Simulation summary

r2SCAN+rVV10 run on monoclinic Sb₂O₂S [P2₁/m] finished: formation energy relative to the convex hull = 117 meV per atom, atomization energy per atom = 3.83 eV/atom, crystal density = 4.82 g/cm³, SOC-corrected formation energy = -0.945 eV/atom
r2SCAN run on rhombohedral Sc₄InN₅ (scandium indium nitride) [R-3m] finished: net magnetization = 0.00 Bohr magnetons per atom
r2SCAN+SOC run on monoclinic YCuMgSe₃ (yttrium copper magnesium selenide) [P2₁/m], p-type conduction (remark: The undoped crystal's own electrons and holes change the coefficient by 10 μV/K or more up to 10¹⁸ per cm³ at 900 K, and the second set's often at heavier doping and lower temperature too. Those values hang on the gap, and on giving electrons and holes the same relaxation time. r2SCAN usually makes a gap too narrow) finished: thermoelectric power at 600 K and a carrier density of 1e+18 cm⁻³ = 640 μV/K, thermoelectric power at 600 K and a carrier density of 1e+19 cm⁻³ = 442 μV/K, thermoelectric power at 600 K and a carrier density of 1e+20 cm⁻³ = 244 μV/K, thermoelectric power at 600 K and a carrier density of 1e+21 cm⁻³ = 52 μV/K
HSE06 run on tetragonal RbCu₂SiS₂F₃ [P-4] finished: formation enthalpy = -1.80 eV/atom
r2SCAN with HSE06 band edges run on orthorhombic SrCa₃Ge₂ (strontium calcium germanide) [Pmc2₁], Sr-on-Ca antisite defect (Sr_{Ca}), 2b site (0.5, 0.43, 0.04), under growth conditions most favorable to the defect finished: defect formation energy at the valence band maximum (q = 0) = -0.01 eV
HLE16 run on monoclinic Al₂B₄SbPAs₄ [Cm] finished: harmonic average of the effective mass of holes over crystal directions = 0.282 mₑ
r2SCAN with HSE06 band edges run on rhombohedral MgSn(BO₃)₂ [R-3], O self-interstitial (Oᵢ) (remark: further charges may be stable) finished: number of unpaired spins in charge state +2 = 0.00, number of unpaired spins in charge state +1 = 1, number of unpaired spins in charge state 0 = 0.00, number of unpaired spins in charge state -2 = 0.00
r2SCAN with HSE06 band edges run on orthorhombic CdSbS₂Cl [Pnma], vacancy on the Sb sublattice (V_{Sb}), at the defect's most favorable μ limit (remark: further charges may be stable) finished: formation energy with the Fermi level at midgap = 1.24 eV
r2SCAN+rVV10 run on monoclinic Cs₃LaSb₂Te₆ [C2/m] finished: Cs 5p orbital occupancy per atom = 6.0, occupied Cs 5p band centre relative to the VBM = -8.73 eV, La 5d orbital occupancy per atom = 1.8, La 4f orbital occupancy per atom = 0.2, occupied La 4f band centre relative to the VBM = -0.78 eV, Sb 5s orbital occupancy per atom = 2.0
r2SCAN+rVV10 run on monoclinic CdF₄ (cadmium fluoride) [C2/m] finished: formation energy relative to the convex hull = 79 meV per atom, atomization energy per atom = 2.45 eV/atom, crystal density = 4.77 g/cm³
HSE06 run on orthorhombic NiPd₃ intermetallic [Cmmm], constrained to the PtPd₃ lattice finished: density of electronic states g(E) within roughly 0.2 eV on either side of the Fermi level = 0.446 states/eV per atom, DOS spin polarization near EF = -50.60 %, Hill shear modulus = 52.28 GPa, Young's modulus (Voigt–Reuss–Hill average) = 138.9 GPa, maximum local spin moment = 1.458 μB, Poisson's ratio (Hill) = 0.328
r2SCAN+rVV10 run on tetragonal Sr₂CaAg₃Bi₄ intermetallic [P-4m2] finished: interband ε2 at 0.5 eV = 5.5, interband ε2 at 0.75 eV = 13, interband ε2 at 1 eV = 7.3, interband ε2 at 1.25 eV = 7.0, interband ε2 at 1.5 eV = 7.1, interband ε2 at 2 eV = 14
PBEsol run on tetragonal Fe₄TiSi₃ (iron titanium silicide) [P4/mmm] finished: frequency of the lowest Γ-point optical mode (negative values denote imaginary frequencies) = 205.4 cm^-1
r2SCAN run on orthorhombic CeAg₂S₃ (cerium silver sulfide) [Cmmm] finished: Ag 4d orbital occupancy per atom = 9.8, occupied Ag 4d band centre relative to the VBM = -3.93 eV, Ce 5d orbital occupancy per atom = 2.1, Ce 4f orbital occupancy per atom = 1.1, occupied Ce 4f band centre relative to the VBM = -1.64 eV, S 3p orbital occupancy per atom = 4.7
MS0 run on Cs6Li9S2Br13 [Cm], close pair (remark: doubtful: it includes the strain energy of another functional's geometry) finished: energy of the pair relative to the two isolated defects = -1.766 eV
r2SCAN run on hexagonal MgCu₅ intermetallic [P-62m] finished: optical absorption per unit volume of a small spherical particle in water between 400 and 700 nm = 24 μm²/μm³, optical absorption per unit volume of a small spherical particle in water between 700 and 1350 nm = 1.9 μm²/μm³